crystal & space group & system & method & result \\
\hline
Ag2HgSnTe4 & I-42m & - & r2SCAN+rVV10 & energy above the convex hull 20 meV atom⁻¹; cohesive energy (E$_{coh}$) 2.71 eV/atom; Fermi-level density of states 0.009 per eV per atom; Sommerfeld parameter γ from the bare DOS at E$_{F}$ 0.16 mJ/(mol K²); density 6.51 g/cc; formation energy with SOC -0.140 eV/atom \\
Co$_{5}$Fe$_{2}$ & #12 & - & PBEsol+DMFT & Sommerfeld coefficient 85.61 mJ/(mol K²) \\
Cu$_{2}$AuZn & #25 & - & r2SCAN & energy above the convex hull 29 meV atom⁻¹; cohesive energy (E$_{coh}$) 3.27 eV/atom; Fermi-level density of states 0.28 per eV per atom; Sommerfeld parameter γ from the bare DOS at E$_{F}$ 2.60 mJ/(mol K²); density 11.93 g/cc; formation energy with SOC -0.103 eV/atom \\
La7Rh5 & C2/m & - & a learned potential, harmonic, at constant volume, without any electrons' part, on a structure that the potential relaxed and DFT didn't & constant-volume heat capacity C$_{V}$ at 298 K (MLIP, harmonic approximation) 294 J/(mol K) \\
V$_{2}$RuIr$_{5}$ & #38 & - & r2SCAN & energy above the convex hull 0.0 meV atom⁻¹; cohesive energy (E$_{coh}$) 6.91 eV/atom; Fermi-level density of states 0.48 per eV per atom; Sommerfeld parameter γ from the bare DOS at E$_{F}$ 9.12 mJ/(mol K²); density 17.62 g/cc; formation energy with SOC -0.506 eV/atom \\
Mg$_{2}$CdCl$_{6}$ & #136 & temperature: 300 & PET-OMAD, anharmonic (SCPH), at 300 K, on a structure that the potential relaxed and DFT didn't & SCPH atomic volume at room temperature using a machine learning interatomic potential 23.02 Å³/atom; S$_{vib}$ (300 K, SCPH, MLIP) 309.6 J/(mol K) \\
Cu$_{5}$ZnAl$_{2}$ & #141 & - & r2SCAN & energy above the convex hull 23 meV atom⁻¹; cohesive energy (E$_{coh}$) 3.70 eV/atom; Fermi-level density of states 0.21 per eV per atom; Sommerfeld parameter γ from the bare DOS at E$_{F}$ 4.00 mJ/(mol K²); density 7.34 g/cc \\
La$_{2}$MgAu$_{4}$Zn$_{3}$ & #115 & - & r2SCAN & energy above the convex hull 39 meV atom⁻¹; cohesive energy (E$_{coh}$) 3.39 eV/atom; Fermi-level density of states 0.65 per eV per atom; Sommerfeld parameter γ from the bare DOS at E$_{F}$ 15.3 mJ/(mol K²); density 10.06 g/cc; formation energy with SOC -0.644 eV/atom \\
SrLa$_{2}$Mn$_{2}$O$_{7}$ & #139 & - & r2SCAN+U & energy above the convex hull 5 meV atom⁻¹; Fermi-level density of states 0.08 per eV per atom; Sommerfeld parameter γ from the bare DOS at E$_{F}$ 2.3 mJ/(mol K²); density 6.24 g/cc \\
Zr8CuAl2 & P4/mmm & - & r2SCAN & energy above the convex hull 93 meV atom⁻¹; cohesive energy (E$_{coh}$) 5.31 eV/atom; Fermi-level density of states 0.67 per eV per atom; Sommerfeld parameter γ from the bare DOS at E$_{F}$ 17.4 mJ/(mol K²); density 6.07 g/cc \\
stoichiometric CoSb$_{2}$ & - & - & r2SCAN & relative volume of formation -18.42 %; formation energy relative to the pure elements -29.01 kJ/mol; reaction energy for formation from competing phases 9.48 kJ/mol; Young's modulus 177.600 GPa; volume modulus of elasticity 107.0 GPa; rigidity modulus 72.6 GPa \\
Ca$_{3}$Ag$_{4}$ & #148 & - & r2SCAN & energy above the convex hull 32 meV atom⁻¹; cohesive energy (E$_{coh}$) 2.80 eV/atom; Fermi-level density of states 0.41 per eV per atom; Sommerfeld parameter γ from the bare DOS at E$_{F}$ 6.86 mJ/(mol K²); density 5.38 g/cc \\